First-principles data

GaNi$_{8}$Sc$_{3}$ [#160] / r²SCAN / electric field gradient V$_{zz}$ at Ga: -0.45 ×10²¹ V/m² / EFG asymmetry (Ga): 0.00 / absolute value of the nuclear quadrupole coupling constant of gallium: 1.85 MHz / Ga NQR frequency ν$_{NQR}$ (highest line): 0.923 MHz
HfTi5N5 [C2/m] / r²SCAN / electric field gradient V$_{zz}$ at Hf: -4.09 ×10²¹ V/m² / EFG asymmetry (Hf): 0.55 / absolute value of the nuclear quadrupole coupling constant of hafnium: 334 MHz / Hf NQR frequency ν$_{NQR}$ (highest line): 69.2 MHz
Mn$_{2}$CdK$_{3}$F$_{9}$ [#164] / r2SCAN+U / electric field gradient V$_{zz}$ at Cd: -0.70 ×10²¹ V/m² / EFG asymmetry (Cd): 0.00 / electric field gradient V$_{zz}$ at Mn: 0.147 ×10²¹ V/m² / EFG asymmetry (Mn): 0.00 / absolute value of the nuclear quadrupole coupling constant of manganese: 1.17 MHz / Mn NQR frequency ν$_{NQR}$ (highest line): 0.352 MHz
ZnFr$_{2}$F$_{5}$ [#123] / r²SCAN / electric field gradient V$_{zz}$ at Fr: 31.3 ×10²¹ V/m² / EFG asymmetry (Fr): 0.58 / electric field gradient V$_{zz}$ at Zn: -8.70 ×10²¹ V/m² / EFG asymmetry (Zn): 0.00 / absolute value of the nuclear quadrupole coupling constant of zinc: 25.7 MHz / Zn NQR frequency ν$_{NQR}$ (highest line): 7.70 MHz
Zr$_{4}$SrN$_{6}$ [#63] / r²SCAN / electric field gradient V$_{zz}$ at Sr: -5.41 ×10²¹ V/m² / EFG asymmetry (Sr): 0.91 / absolute value of the nuclear quadrupole coupling constant of strontium: 39.9 MHz / Sr NQR frequency ν$_{NQR}$ (highest line): 6.18 MHz
ZrAg$_{2}$F$_{6}$ [#15] / r²SCAN / electric field gradient V$_{zz}$ at Ag: 5.62 ×10²¹ V/m² / EFG asymmetry (Ag): 0.38 / electric field gradient V$_{zz}$ at Zr: 9.37 ×10²¹ V/m² / EFG asymmetry (Zr): 0.77 / absolute value of the nuclear quadrupole coupling constant of zirconium: 39.9 MHz / Zr NQR frequency ν$_{NQR}$ (highest line): 11.0 MHz
SnTiSe [#129] / r²SCAN / electric field gradient V$_{zz}$ at Se: -5.53 ×10²¹ V/m² / EFG asymmetry (Se): 0.00
GaNi$_{3}$La$_{3}$ [#63] / r²SCAN / electric field gradient V$_{zz}$ at Ga: 4.87 ×10²¹ V/m² / EFG asymmetry (Ga): 0.70 / absolute value of the nuclear quadrupole coupling constant of gallium: 20.1 MHz / Ga NQR frequency ν$_{NQR}$ (highest line): 10.9 MHz